| Compound | Symmetry | Functional | Orbital moment of the most magnetic atom in r2SCAN [μB] |
|---|---|---|---|
| Nb2Fe3Co | P6_3/mmc | r2SCAN with spin-orbit coupling in second variation | 0.038 |